{"formula": "RhPt3Cu", "sg": "P21/m", "xc": "DFT (r2SCAN)", "volume [Å³/atom]": 14.4}